Q: What does r²SCAN with HSE06 band edges give for Ru on the Mg site in RuMg2LiH7 [P6_3/mmc, no. 194] (remark: further charges may be stable)?
A: The number of unpaired spins in charge state +4 is 0.00, the number of unpaired spins in charge state +3 is 1, the number of unpaired spins in charge state +2 is 0.00, the number of unpaired spins in charge state +1 is 1, the number of unpaired spins in charge state 0 is 0.00 and the number of unpaired spins in charge state -1 is 1.